LAK run on Fe2P-type Pt₂Ge (P6̄2m) finished: volume of the conventional unit cell (9 atoms) = 145.3 Å³, volume per atom = 16.15 Å³